compound & symmetry & case & method & remark & result & experiment \\
\hline
GaAl$_3$O$_6$ & R-3, no. 148 & holes & r²SCAN with spin–orbit coupling & - & maximum power factor divided by relaxation time at 300 K 26 ×10¹⁰ W/(m K² s); maximum power factor divided by relaxation time at 900 K 36 ×10¹⁰ W/(m K² s) & - \\
Ni & R-3m & - & r²SCAN & - & Young's modulus E 264 GPa; transverse contraction ratio 0.29; mass per unit volume 9.23 g/cm³; bulk modulus 213 GPa; universal elastic anisotropy index 0.24 & Ni (Fm-3m): density = 8.9 g/cm³ (fibre), bulk modulus = 177.3 GPa (soft); Ni (fcc, Fm-3m): Young's modulus = 210 GPa; Ni (phase not stated): Poisson's ratio = 0.31 (298 K, typical handbook value, wrought metal) \\
MgHg$_3$S$_4$ & P-43m, no. 215 & S$_\text{Hg}$ defect, in the growth limit that most favours this defect & r²SCAN+rVV10 with HSE06 band edges & - & formation energy for E$_F$ in the middle of the band gap 1.76 eV & - \\
Hg3ZnSeTe3 & R3m & Bi substituting for Te (next to 4 Hg), 1 in 12 & PBEsol & doubtful: the moment doesn't fit the electron count, so bands are partly filled on this k-mesh & computed gap between the highest occupied and lowest unoccupied levels 0.000 eV & - \\